First-principles data

Calculations on NdSb3Te6 (P21/m) with HSE06+D3 (remark: 4f moments left out) yield a net magnetic moment per formula unit of 0.00 μB.